HSE06 run on Cs3La2SmS6 (space group C2/m) (remark: 4f levels left out) finished: theoretical lowest direct bandgap = 3.38 eV
r²SCAN+rVV10 run on amorphous Ge34As28Te38 (remark: a learned potential made the glass) finished: density ρ = 5.248 g/cm3, Young's modulus of elasticity = 29.379 GPa, average coordination number = 2.983, mean bond distance = 2.582 Å, formation energy E_f = 0.073 eV/atom
r2SCAN run on Sn0.881Ti0.119O2 (space group P4_2/mnm), randomly mixed alloy finished: average Sn–O nearest-neighbor distance = 2.06 Å, average Ti–O nearest-neighbor distance = 1.98 Å
r²SCAN + SOC run on SrPTe3 (space group P2_1/c) finished: spin-orbit-induced spin splitting in the valence band = 0.00 meV, VB spin-splitting coefficient α = 0.00 eV Å, conduction-band spin splitting Δ_c = 0.00 meV, CB spin-splitting coefficient α = 0.00 eV Å
PBEsol+DMFT run on VRu, thin (110)-oriented layer, about 8 Å thick, with Mn for the outermost Ru finished: highest long-lived on-site d-electron moment in the paramagnetic (PM) phase = 0.534 μB, largest instantaneous d-electron local moment = 2.171 μB, quasiparticle mass renormalisation = 1.466
r2SCAN run on CaLa2IrO6 (space group Pc) finished: density ρ = 7.06 g/cm3, energy above the convex hull of competing phases = 123 meV per atom, cohesive energy = 6.10 eV/atom
r2SCAN run on Nb5GaAs2 (space group I4/mcm) finished: ε_2 at 3 eV excluding the intraband (Drude) term = 17, ε_2 at 5 eV excluding the intraband (Drude) term = 11
r²SCAN+rVV10 run on Mg2SnBi (space group P1) finished: E_f = -0.15 eV/atom
TASK run on HfAl2Mn3 (space group P4/mmm), +3.6% shear strain between [100] and [001] finished: DOS near E_F (about ±0.2 eV) = 0.554 states/eV per atom, degree of spin polarisation around E_F = -40.00 %, largest local spin magnetic moment μ_spin = 3.703 μB
HSE06+D3(BJ) run on C2H6Cd (space group P2_1/c) finished: theoretical minimum vertical band gap = 4.889 eV, hole effective mass m_h* harmonically averaged over directions = 1.319 m0
r²SCAN+rVV10 with HSE06 band edges run on Pm-3m HoHg(100) on Fm-3m BaTe(100) (remark: this method failed a lab check: a barrier's change between two metals on one substrate; 4f levels left out) finished: Φ_Bn = 0.0673 eV, Φ_Bp = 1.98 eV
r²SCAN+U+rVV10 run on KVAsI6 (space group P312) finished: minimum V–I interatomic distance = 2.85 Å, minimum As–I interatomic distance = 2.87 Å, minimum K–I interatomic distance = 3.42 Å
r²SCAN+rVV10 with HSE06 band edges run on Y2SiO5(11-1) (C2/c) grown on Te2O5(100) (P2_1) finished: valence band offset of Y2SiO5 with respect to Te2O5 = 0.87 eV, conduction band offset of Y2SiO5 with respect to Te2O5 = 4.09 eV
HSE06 run on BaCu3O4 (space group Cmmm), +1.5% uniaxial strain along [001] (remark: doubtful) finished: theoretical electronic band gap = 2.64 eV
r²SCAN+rVV10 run on K4Sr(CN2)3 (space group Im-3m), (100) surface finished: surface energy = 0.67 J/m^2
r2SCAN run on Ho3Ir (space group Pnma) finished: Re ε_r at 633 nm wavelength = -1.2, imaginary relative permittivity (2nk) at 633 nm = 18